At the r2SCAN level, calcium metagermanate (P21/c) shows a net magnetic moment of 0.00 μB per formula unit.